formula	space group	method	result
Au3In4	C2/m	DFT-r2SCAN	orbital-resolved DOS at EF for Au 5d (eV⁻¹ per Au atom) 0.068; orbital-resolved DOS at EF for In 5s (eV⁻¹ per In atom) 0.083; orbital-resolved DOS at EF for In 5p (eV⁻¹ per In atom) 0.42
TiV4W3	P4/mmm	DFT-r2SCAN	orbital-resolved DOS at EF for Ti 3d (eV⁻¹ per Ti atom) 1.06; orbital-resolved DOS at EF for V 3d (eV⁻¹ per V atom) 1.02; orbital-resolved DOS at EF for W 5d (eV⁻¹ per W atom) 0.52